Computed values

Within r²SCAN+U, GaV2O6 (space group P4_2nm, #102) is found to have a nearest neighbours (V–O) of 1.77 Å and a nearest neighbours (Ga–O) of 1.94 Å.
BaGa2O4 (barium gallate) (space group Ama2, #40) was studied in DFT-r2SCAN, where its mean Bader charge (Ba) equals 1.64 e, its mean Bader charge (Ga) equals 1.91 e and its mean Bader charge (O) equals -1.37 e.
Mn2Pd6B (space group Fm-3m, #225) was studied in DFT-r2SCAN, where its plasma frequency equals 4.59 eV, its rms Fermi velocity equals 7.98 ×10⁵ m/s, its resistivity times mean free path equals 19.3 ×10⁻¹⁶ Ω m² and its spin polarisation of current equals 60 %.
Sc2SeS2 (space group Immm) (temperature: 600, carriers: electrons, doping: 19) was studied in DFT-r2SCAN, where its mobility of electrons at 600 K by AMSET along the second-best axis equals 10 cm²/(V s), its share of polar phonons in the pure crystal's scattering of electrons at 600 K equals 97 %, its rate at which polar phonons scatter electrons in the pure crystal at 600 K equals 188.8 per ps, its mobility with 10¹⁹ electrons per cm³ at 600 K by AMSET equals 12 cm²/(V s), its conductivity with 10¹⁹ electrons per cm³ at 600 K by AMSET equals 20 S/cm and its peak power factor with electrons at 600 K by AMSET along the best axis equals 20.4 μW/(cm K²).